{"formula": "WMoS2Te2", "sg": "P2/m, monoclinic", "xc": "rVV10", "unit-cell volume [Å³]": 269.0, "number of formula units Z": 2}
{"formula": "Sr2YO3F", "sg": "P4/nmm", "xc": "SevenNet-0+D3(BJ) (machine-learned potential)", "unit-cell volume [Å³]": 241.6, "number of atoms in the cell": 14, "volume per atom [Å³]": 17.26}
{"formula": "rhombohedral MoS2", "xc": "r2SCAN+rVV10", "unit-cell volume (hexagonal axes, Z = 3) [Å³]": 162.2, "volume per atom [Å³]": 18.02}
{"formula": "KNiCoSe2", "sg": "I-4m2, tetragonal", "xc": "r2SCAN", "unit-cell volume (10 atoms) [Å³]": 207.8}
{"formula": "CoSnNbO6", "sg": "P321, trigonal", "xc": "r2SCAN+U+rVV10", "unit-cell volume (Z = 3) [Å³]": 286.7, "volume per atom [Å³]": 10.62}
{"formula": "CsCuClBr", "sg": "Cmcm, orthorhombic", "xc": "r2SCAN", "unit-cell volume (16 atoms) [Å³]": 486.8}
{"formula": "RbBa3V2ReO12", "sg": "P-3m1, trigonal", "xc": "r2SCAN", "unit-cell volume (Z = 2) [Å³]": 640.3, "volume per atom [Å³]": 16.85}
{"formula": "ordered Ba0.5Sr0.5Tl2Te2", "sg": "P2/m, monoclinic", "xc": "rVV10", "unit-cell volume (10 atoms) [Å³]": 385.7}
{"formula": "stannite Cu2HgSnTe4", "xc": "HSE06", "unit-cell volume (16 atoms) [Å³]": 487.3}
{"formula": "YBiV2O8", "sg": "I-4m2, tetragonal", "xc": "HSE06", "unit-cell volume [Å³]": 330.3, "number of atoms in the cell": 24}
{"formula": "MoVS2Se2", "sg": "P-6m2, hexagonal", "xc": "PBE+D3(BJ)", "unit-cell volume [Å³]": 107.6, "number of formula units Z": 1}
{"formula": "SrAu2Al", "sg": "Cmcm, orthorhombic", "xc": "r2SCAN", "unit-cell volume (Z = 4) [Å³]": 378.3}
{"formula": "Ba3SiO", "sg": "Imma, orthorhombic", "xc": "WC", "unit-cell volume [Å³]": 594.0, "number of formula units Z": 4, "volume per atom [Å³]": 29.70}
{"formula": "PbCd2SnSe4", "sg": "Pmmm, orthorhombic", "xc": "r2SCAN", "unit-cell volume [Å³]": 204.9, "number of atoms in the cell": 8}
{"formula": "La2Pt8Cu2AlGa3", "sg": "Pm, monoclinic", "xc": "r2SCAN", "unit-cell volume [Å³]": 278.8, "number of formula units Z": 1}
{"formula": "BaIr2SiP", "sg": "I4mm, tetragonal", "xc": "r2SCAN", "unit-cell volume [Å³]": 206.0, "number of formula units Z": 2}